Computed values

AMSET without the carriers' screening of phonons (r2SCAN's bands fitted to HSE06's, with spin-orbit coupling) gives BiGaS3 in P21/m, #11 a fraction of electron scattering due to polar phonons in the pure crystal at 600 K of 94 %, an AMSET n-type PF_best/PF_worst at 600 K and the optimal doping for the best axis of 15.8, an AMSET power factor at 600 K and optimal electron doping along the most favourable axis of 6.7 μW/(cm K²), an electrical conductivity at an electron concentration of 10¹⁹ cm⁻³ and 600 K (AMSET) of 14 S/cm and an AMSET-calculated mobility at 600 K for an electron concentration of 10¹⁹ cm⁻³ of 8 cm²/Vs.